Computed values

cubic InAuNiZr in F$\bar{4}$3m by r²SCAN -> distance to the convex hull 102 meV per atom, atomisation energy per atom 4.46 eV/atom, N(E$_F$) 0.48 per eV per atom, unrenormalized Sommerfeld coefficient γ$_0$ 4.52 mJ/(mol K²), crystallographic density D$_x$ 10.94 g/cm3, formation energy per atom including spin-orbit coupling -0.437 eV/atom
La2Ag3InGa4 in P-4m2 by r²SCAN -> distance to the convex hull 42 meV per atom, atomisation energy per atom 3.50 eV/atom, N(E$_F$) 0.38 per eV per atom, unrenormalized Sommerfeld coefficient γ$_0$ 8.9 mJ/(mol K²), crystallographic density D$_x$ 7.64 g/cm3
tetragonal Zn$_5$Rh$_3$ in I4/mmm by r²SCAN -> distance to the convex hull 25 meV per atom, atomisation energy per atom 3.37 eV/atom, N(E$_F$) 0.24 per eV per atom, unrenormalized Sommerfeld coefficient γ$_0$ 4.48 mJ/(mol K²), crystallographic density D$_x$ 9.87 g/cm3
orthorhombic Y$_4$SbTe$_3$ in Cmmm by r2SCAN+rVV10 -> distance to the convex hull 10 meV per atom, atomisation energy per atom 5.00 eV/atom, N(E$_F$) 0.48 per eV per atom, unrenormalized Sommerfeld coefficient γ$_0$ 9.12 mJ/(mol K²), crystallographic density D$_x$ 6.13 g/cm3, formation energy per atom including spin-orbit coupling -1.536 eV/atom
hexagonal In$_2$Yb in P6$_3$/mmc by r²SCAN -> distance to the convex hull 0.0 meV per atom, atomisation energy per atom 2.85 eV/atom, N(E$_F$) 0.31 per eV per atom, unrenormalized Sommerfeld coefficient γ$_0$ 2.19 mJ/(mol K²), crystallographic density D$_x$ 8.52 g/cm3, formation energy per atom including spin-orbit coupling -0.575 eV/atom
cubic PtIr$_7$ in Fm$\bar{3}$m by r²SCAN -> distance to the convex hull 53 meV per atom, atomisation energy per atom 6.89 eV/atom, N(E$_F$) 1.00 per eV per atom, unrenormalized Sommerfeld coefficient γ$_0$ 18.88 mJ/(mol K²), crystallographic density D$_x$ 22.32 g/cm3, formation energy per atom including spin-orbit coupling 0.052 eV/atom
hexagonal ZnNiY in P$\bar{6}$2m by r²SCAN -> distance to the convex hull 12 meV per atom, atomisation energy per atom 3.84 eV/atom, N(E$_F$) 0.75 per eV per atom, unrenormalized Sommerfeld coefficient γ$_0$ 5.28 mJ/(mol K²), crystallographic density D$_x$ 6.69 g/cm3
trigonal Sn$_2$Fr$_3$Br$_9$ in P$\bar{3}$m1 by r2SCAN+rVV10 -> distance to the convex hull 10 meV per atom, N(E$_F$) 0.02 per eV per atom, unrenormalized Sommerfeld coefficient γ$_0$ 0.8 mJ/(mol K²), crystallographic density D$_x$ 5.34 g/cm3, formation energy per atom including spin-orbit coupling -1.385 eV/atom